Calculated properties

Within rev-vdW-DF2, monoclinic PtWSe4 in P2/m is found to have a conventional cell volume of 129.4 Å³, a number of formula units Z of 1 and a volume per atom of 21.56 Å³.
tetragonal MgMnNi2C in P4/mmm was studied in PET-OMat-S (machine-learned potential) (remark: not the ground state), where its conventional cell volume equals 56.00 Å³ and its number of atoms in the cell equals 5.
cubic CaF2 (calcium fluoride) in Fm-3m was studied in PBEsol0, where its conventional cell volume equals 158.0 Å³ and its number of atoms in the cell equals 12.
Within r²SCAN+rVV10, orthorhombic TiSbSe3 in Pnma is found to have a conventional cell volume (Z = 4) of 489.6 Å³.
orthorhombic Au (gold) in Cmcm was studied in HSE06 (remark: doubtful), where its conventional cell volume (4 atoms) equals 70.37 Å³.
zincblende SnGe was studied in PET-OMAD-S (machine-learned potential), where its conventional cell volume equals 228.1 Å³ and its number of formula units Z equals 4.
C40 vanadium disilicide in P6222 was studied in MS-B86bl, where its conventional cell volume (Z = 3) equals 113.7 Å³.
Within vdW-DF-cx, AgSn4 in I4/mmm is found to have a conventional cell volume of 245.6 Å³, a number of atoms in the cell of 10 and a volume per atom of 24.56 Å³.
Within HSE12s+SOC, monoclinic LaNi3ZnAl in P2/m is found to have a conventional cell volume (6 atoms) of 94.00 Å³.
trigonal RbYS2 in P-3m1 was studied in r²SCAN+rVV10, where its conventional cell volume equals 109.1 Å³ and its number of atoms in the cell equals 4.
Within PBEsol, A15 Mo3Al in Pm-3n is found to have a conventional cell volume of 119.2 Å³, a number of atoms in the cell of 8 and a volume per atom of 14.90 Å³.
orthorhombic Mg3ZnF8 in Pmmm was studied in PBE, where its conventional cell volume equals 138.9 Å³ and its number of formula units Z equals 1.
Within SevenNet-l3i5 (machine-learned potential), MoFe2AlN in P4/mmm is found to have a conventional cell volume (5 atoms) of 57.11 Å³.
Al4Te3S in Cm was studied in PET-MAD-S 1.6+D3(BJ) (machine-learned potential), where its conventional cell volume equals 463.4 Å³ and its number of atoms in the cell equals 16.
Within PBEsol, Na2LiAsSe4 in I-4 is found to have a conventional cell volume of 400.8 Å³ and a number of atoms in the cell of 16.
orthorhombic MnGa3O6 in Ibca was studied in r²SCAN+U, where its conventional cell volume (Z = 8) equals 808.8 Å³.
tetragonal Mn7PtPd6 in P4/mmm was studied in PBEsol, where its conventional cell volume equals 201.6 Å³ and its number of formula units Z equals 1.
ScMnSi in P4/nmm was studied in SevenNet-l3i5 (machine-learned potential), where its conventional cell volume (6 atoms) equals 97.67 Å³.
Within PET-MAD-S 1.6 (machine-learned potential), orthorhombic InGa2As2Sb in Imm2 is found to have a conventional cell volume of 317.8 Å³, a number of formula units Z of 2 and a volume per atom of 26.48 Å³.
cubic Sn (tin) in Pm-3n was studied in PBEsol+D3(BJ), where its conventional cell volume (8 atoms) equals 204.8 Å³.
cubic La3RuSn in Pm-3m was studied in PET-OMat-S (machine-learned potential), where its conventional cell volume (5 atoms) equals 162.3 Å³ and its volume per atom equals 32.46 Å³.
hexagonal Ca2ZnAlGe2 in P-6m2 was studied in PBE, where its conventional cell volume (Z = 1) equals 137.2 Å³ and its volume per atom equals 22.87 Å³.
Within r2SCAN, monoclinic Li2HgGeS3Se in Cm is found to have a conventional cell volume of 352.5 Å³ and a number of formula units Z of 2.
orthorhombic SiO2 (silica) in Cmcm was studied in non-SCC DFTB (tight binding), where its conventional cell volume equals 858.2 Å³ and its number of atoms in the cell equals 48.
hexagonal Zr3Ir2AuZn3 in P-62m was studied in r2SCAN, where its conventional cell volume equals 155.6 Å³ and its number of formula units Z equals 1.
hexagonal TaNbC2 in P-6 was studied in WC, where its conventional cell volume equals 144.2 Å³ and its number of atoms in the cell equals 12.
trigonal CoAuAl3 in P3m1 was studied in LDA, where its conventional cell volume (5 atoms) equals 73.59 Å³ and its volume per atom equals 14.72 Å³.
Within r2SCAN, tetragonal LiMnAlAs2 in P-4m2 is found to have a conventional cell volume of 107.9 Å³, a number of atoms in the cell of 5 and a volume per atom of 21.58 Å³.
Within r²SCAN+U+rVV10, NaMnCl5 in C2/c is found to have a conventional cell volume (28 atoms) of 639.8 Å³.
Within MACE-MPA-0 (machine-learned potential), tetragonal TaWNi12Ga2 in I4/mmm is found to have a conventional cell volume of 375.6 Å³ and a number of formula units Z of 2.
tetragonal SrNi2Si2N in I4/mmm was studied in r2SCAN, where its conventional cell volume equals 173.4 Å³ and its number of atoms in the cell equals 12.
chalcopyrite copper indium telluride was studied in r²SCAN+rVV10, where its conventional cell volume (Z = 4) equals 477.0 Å³ and its volume per atom equals 29.81 Å³.